Calculated properties

| Formula | Space group | Case | Method | Remark | Result |
|---|---|---|---|---|---|
| orthorhombic Cd3MgTe4 | Amm2 | holes | r2SCAN + SOC | - | S (600 K, doping 1e+18 cm⁻³) 583 μV K⁻¹; S (600 K, doping 1e+19 cm⁻³) 386 μV K⁻¹; S (600 K, doping 1e+20 cm⁻³) 199 μV K⁻¹; S (600 K, doping 1e+21 cm⁻³) 64 μV K⁻¹ |
| YPdZnIn | F-43m | - | DFT-r2SCAN | - | CIELAB lightness 81; color coordinate a* 5; CIELAB yellow-blue coordinate b* 23; chroma (C*ab) 23 |
| orthorhombic LaPS | Pnma | - | DFT-r2SCAN | - | bulk-to-shear modulus ratio 1.69; longitudinal wave velocity 5.24 km s⁻¹; transverse elastic wave velocity vt 3.02 km s⁻¹; vm 3.35 km s⁻¹; Debye temperature 349 K; minimum lattice thermal conductivity κ_min 0.77 W m-1 K-1 |
| rhombohedral dialuminum trisulfide | R-3c | - | PBEsol, with the gap widened to HSE06's | - | electronic part of the relative permittivity after widening the bandgap to that of HSE06 6.4; static dielectric constant ε0 with a scissor correction to the HSE06 gap 13.8 |
| hexagonal InMg3 | P63/mmc | point defect Sn_In, 1 out of 12 | DFT-PBEsol | - | N(E) within ~0.4 eV of EF 0.434 states/eV per atom |
| Pd2Pt3Ga2 | C2/m | - | DFT-r2SCAN | - | spectral reflectance R(λ) at 450 nm 55 %; spectral reflectance R(λ) at 550 nm 60 %; spectral reflectance R(λ) at 633 nm 61 %; spectral reflectance R(λ) at 650 nm 62 % |
| AgBiMo2O8 | I-4m2 | electrons | HSE06 + SOC | - | S (900 K, doping 1e+18 cm⁻³) -751 μV K⁻¹; S (900 K, doping 1e+19 cm⁻³) -553 μV K⁻¹; S (900 K, doping 1e+20 cm⁻³) -355 μV K⁻¹; S (900 K, doping 1e+21 cm⁻³) -162 μV K⁻¹ |
| rhombohedral Cu4Ni3 | R3m | - | PET-OMat-S (machine-learned potential) | - | ΔEf 0.01 eV/atom |
| YPdGa2Al | I-4m2 | - | DFT-r2SCAN | - | bandwidth of hyperbolic dispersion 0.00 eV; mean imaginary dielectric constant ε₂ due to interband transitions at wavelengths of 800 to 2500 nm 30 |
| orthorhombic GaMgF5 | C2221 | point defect V_F, Wyckoff site 8c, atomic coordinates 0.2, 0.1, 1.0 | r2SCAN with HSE06 band edges | further charges may be stable | zero-phonon line for hole capture in charge state 0 6.20 eV; Franck–Condon shift for hole capture at charge 0 2.42 eV; average phonon energy for hole capture in charge state 0 46 meV; lower bound on the Huang–Rhys factor S for hole capture in charge state 0 53.0; classical barrier for nonradiative hole capture in charge state 0 1.48 eV; peak photon energy emitted if hole capture by the 0 charge state is radiative 3.79 eV |
| orthorhombic SnAlY | Cmcm | - | DFT-r2SCAN | - | CIELAB lightness 79; color coordinate a* 1; CIELAB yellow-blue coordinate b* 0.00; chroma (C*ab) 1 |
| tetragonal GaBa2LiP2Se | I-4m2 | gap: G0W0, wavelength: 248, period: 100, width: 30, height: 150 | r2SCAN with the gap of G0W0@r2SCAN, with independent particles | - | index of refraction of the film at 248 nm 2.96; thin-film extinction coefficient (k) at λ = 248 nm 1.83 |
| rhombohedral Ni3Co | R-3m | (0001) in-plane biaxial strain of +1.6% | DFT-PBEsol | - | lowest optical phonon frequency at Γ (imaginary shown as negative) 112.3 1/cm |
| orthorhombic AuRb3I2 | Immm | - | DFT-HSE06 | - | calculated bandgap 3.95 eV |
| 4H-carborundum | - | As_Si-V_Si pair | DFT-r2SCAN | As_Si–v_Si(+1) can rearrange into a lower defect; As_Si–v_Si can rearrange into a lower defect; v_Si can rearrange into a lower defect | pairing energy (As_Si (q = +1) + V_Si (q = 0) ⇌ (As_Si–V_Si) (q = +1), > 0 is attractive) 0.03 eV |
| cubic GaMg3N | Pm-3m | - | DFT-r2SCAN | - | ΔEf -0.45 eV/atom |